Crystal & Symmetry & Functional & Remark & Total magnetic moment per formula unit [μB] \\
\hline
HfV3N4 & Cmmm & DFT (LDA) & - & 0.00 \\
Sc5Ga3 & P6_3/mcm, no. 193 & MS2 & - & 0.00 \\
L12 Ni3Pd & Pm-3m, no. 221 & DFT-r2SCAN & - & 2.7 \\
Pb2TiMoO6 & Fm-3m, no. 225 & optB88-vdW & doubtful & 0.48 \\
MnPt2Ga & P4/mmm & DFT-r2SCAN & not the ground state & 4.32 \\
Cd21Se22S & P-1 & DFT-HSE06 & - & 0.00 \\
vanadium monotelluride & Cmcm, no. 63 & PBEsol+SOC & - & 0.00 \\
TaCrMo4C4 & P2/m & DFT-PBEsol & another spin order may be lower & 0.95 \\
Li2Ga & Cmcm, no. 63 & DFT-r2SCAN & - & 0.00 \\
CsNaTe & P4/nmm, no. 129 & DFT-PBE & - & 0.00 \\
CsRh3O6 & C2/m, no. 12 & DFT-r2SCAN & the magnetic order is undecided & 0.64 \\
CaAlTiN3 & Cc, no. 9 & DFT-PBEsol & - & 0.00 \\
AgGa2Br8 & C2/m, no. 12 & r²SCAN+rVV10 & - & 0.00 \\
Ti6WO3 & P63/mmc & DFT-r2SCAN & - & 0.00 \\
MgZrFeSn & F-43m, no. 216 & DFT-r2SCAN & - & 0.00 \\
Fe2Pt3Ni3 & P4mm & LDA (VWN) & another spin order may be lower & 8.83 \\
K4TeO5 & P-1, no. 2 & DFT-r2SCAN & - & 0.00 \\
La8RuPd2 & C2/m, no. 12 & DFT-r2SCAN & - & 1.09 \\
Ti3MoC3 & Cmcm, no. 63 & DFT-r2SCAN & - & 0.00 \\
CsB2AsO6 & Pna2_1, no. 33 & DFT-r2SCAN & - & 0.00 \\
Zr32BC24N7 & Pmmm, no. 47 & DFT-r2SCAN & - & 0.00 \\
CsTbS2 & C2/c, no. 15 & DFT-r2SCAN & 4f moments left out & 0.00 \\
Tl8W3O13 & P2, no. 3 & DFT-r2SCAN & - & 0.00 \\
Heusler Co2TiAl & Fm-3m & DFT-PBEsol & - & 0.98 \\